Simulation summary

Formula, Space group, Theory, Flat-lens zone efficiency at λ = 365 nm [%]
Pb2Ti3O8, "C2/m, #12", "Meep, on r²SCAN+rVV10 with the gap of HSE06", 82.4